Calculated properties

Al4ZrHf (F-43m) by PBEsol + SOC => electron-phonon coupling strength 0.08, Σλ_ν/λ for the three lowest phonon branches (ν = 1–3) 27 %, SC transition temperature (Tc) 0.00 K, Tc (anisotropic) 0.00 K, Sommerfeld constant γ including the electron-phonon factor (1 + λ) 3.4 mJ/(K² mol of formula units), N_↑(EF) + N_↓(EF) 0.22 per eV per atom
Tl4Pm3Ca2 (P-3m1), Tl 4f, reference: thallium, in space group 194 by r2SCAN => XPS binding energy referenced to EF 117.55 eV, core-level binding energy shift -0.25 eV, core-level shift in the initial-state approximation -0.02 eV, core-level shift due to final-state effects -0.23 eV
ordered ZnTe0.5Se0.5 (P-4m2) by r2SCAN => refractive index for light polarized perpendicular to the c axis 2.680, refractive index nc (E ∥ c) 2.679
Al3Ir4Ta (P4/mmm) by r2SCAN => compression modulus 266 GPa
CuRhNi14 (Amm2) by r2SCAN => average net Bader charge per Ni atom 0.02 e, average net Bader charge per Rh atom -0.35 e, average net Bader charge per Cu atom 0.08 e
alpha-quartz germanium(IV) oxide, S atom occupying an O lattice site by DD-RSH-CAM (remark: further charges may be stable) => E_ZPL (electron capture, initial charge +1) 5.36 eV, Franck–Condon shift for electron capture at charge +1 1.09 eV, mean phonon energy ħω for electron capture at q = +1 66 meV, lower bound on the electron–phonon coupling strength (Huang–Rhys S) for electron capture at defect charge +1 16.7, classical barrier height Eb for radiationless electron capture at defect charge +1 4.15 eV, luminescence band maximum for radiative capture of an electron by the defect with charge +1 4.26 eV
ordered TlIn0.5Ga0.5Se2 (I-4) by r2SCAN shifted to the HSE06 gap + SOC => refractive index in the long-wavelength limit 2.83, high-frequency dielectric constant 8.01, refractive index at a wavelength of 589 nm 3.29, birefringence Δn at long wavelengths 0.418, optical birefringence at 589 nm 0.596, energy at which direct absorption first reaches 1 per micrometre 2.35 eV
GaSr2SiP (P2_1/m), at 600 K by r2SCAN+rVV10 => median speed of heat-carrying phonons along the lowest-κ direction 1.5 km s⁻¹, κ-weighted median phonon lifetime for transport along the least conductive direction 6.6 ps
MgSrBaAsP (Cmc2_1) by r2SCAN+rVV10 and r2SCAN => position of the strongest Raman peak 96 cm-1, percentage share of the strongest Raman line in the spectrum's area 11, Raman efficiency (strongest line) 240 ×10⁻⁹ per cm per sr, summed Raman efficiency ΣS_i (all peaks) 2300 ×10⁻⁹ per cm per sr, mean optical dielectric constant 7.50
C11H11CdN3O8 (P-1) by HSE06 => calculated bandgap 3.12 eV
Au5Ni2La5 (C2/m) by r2SCAN => 5d orbital population per La atom (occupied states) 2.2, normalized first moment of the occupied La 5d projected density of states about EF -2.43 eV, 4f orbital population per La atom (occupied states) 0.2, normalized first moment of the occupied La 4f projected density of states about EF -2.18 eV, 3d orbital population per Ni atom (occupied states) 8.9, normalized first moment of the occupied Ni 3d projected density of states about EF -1.56 eV
Cu2AlBS4 (I-4), -0.8% biaxial strain in the (001) plane by SevenNet-0 (machine-learned potential) => lowest Γ-point phonon frequency excluding acoustic modes (imaginary reported as negative) 81.65 cm-1
SrIn4As2 (R-3m), on the lattice of Li4SrAs2 by r2SCAN => mean NN distance 2.715 Å, In-site bond distance averaged over the first neighbor shell 2.925 Å
ordered Ba0.5Sr1.5MgAs0.5P1.5 (Cm) by r2SCAN => average distance from As to its 2 nearest neighbors 2.788 Å, average distance from P to its 2 nearest neighbors 2.666 Å
ordered InSn0.5Si0.5P2 (Fmm2) by r2SCAN => 5s orbital population per In atom (occupied states) 1.0, normalized first moment of the occupied In 5s projected density of states about EF -6.88 eV, 5p orbital population per In atom (occupied states) 1.7, 5s orbital population per Sn atom (occupied states) 1.7, normalized first moment of the occupied Sn 5s projected density of states about EF -6.45 eV, 5p orbital population per Sn atom (occupied states) 2.0
BaSrCuSi3 (Fmmm) by r2SCAN => 5p orbital population per Ba atom (occupied states) 6.0, normalized first moment of the occupied Ba 5p projected density of states about EF -13.58 eV, 3d orbital population per Cu atom (occupied states) 9.8, normalized first moment of the occupied Cu 3d projected density of states about EF -3.28 eV, 3p orbital population per Si atom (occupied states) 3.5, normalized first moment of the occupied Si 3p projected density of states about EF -2.77 eV
CdAg2SiTeS3 (Cm) by r2SCAN => V/N 24.2 Å3/atom
InPtY (P-62m) by r2SCAN => phonon cutoff energy 23 meV
Sr10(PO4)6S (P-3) by r2SCAN => static k value 11.4
BaCaLa2Ir (P4/mmm) by r2SCAN => ε′(633 nm) -0.96, imaginary dielectric function ε2(633 nm) 16
P6/mmm ThNi2(10-11) on Pmc21 AlInN2(010) [wurtzite (10-10)] by r2SCAN+rVV10 => minimum distance across the interface d_min 1.99 Å, interface dipole Δ -0.51 eV
RuAsTe (P2_1/c), As vacancy defect by r2SCAN with HSE06 band edges (remark: further charges may be stable) => full width at half maximum of the emission band at 300 K for electron capture at charge 0 0.23 eV
strontium hexagallate magnetoplumbite, Ga vacancy defect, site 2a at 0 0 0 by r2SCAN with HSE06 band edges (remark: further charges may be stable; By its imaginary polar vibration the perfect crystal would distort at 0 K, and these numbers are for the undistorted form) => full width at half maximum of the emission band at 300 K for electron capture at charge -2 0.65 eV
cubic BiRb3, (110) surface plane, 12.6 Å film by r2SCAN => surface formation energy 0.22 J/m2
MgPbS2 (I-42d) by HSE06 => CBM effective mass 0.48 m_e
Sn2Zr4CN (P-3m1) by r2SCAN => abs(CQ) for N 0.069 MHz, N NQR frequency ν_NQR (highest line) 0.052 MHz
Ag3O (P2_1/m) by r2SCAN => principal component of the electric field gradient at the oxygen site -3.90 ×10²¹ V/m², O quadrupolar asymmetry parameter ηQ 0.14, abs(CQ) for O 2.41 MHz, O NQR frequency ν_NQR (highest line) 0.721 MHz
Pd16B3 (C2/c) by r2SCAN => compression modulus 173 GPa
monocalcium gallate (P2_1/m) by r2SCAN => enthalpy of formation -2.42 eV per atom
C4H4I2ZnN2 (Imma) by sX-LDA => CBM effective mass 1.36 m_e
diantimony triselenide (C2/m), neutral Sb vacancy defect, site 4i at 0.11 0 0.45, Sb-rich by r2SCAN+rVV10 => unrelaxed E_form 2.80 eV
Ti3Pb2O8 (C2/m), O self-interstitial, in the growth that favours it most by r2SCAN+rVV10 with HSE06 band edges (remark: further charges may be stable) => formation energy (EF = Eg/2) 0.90 eV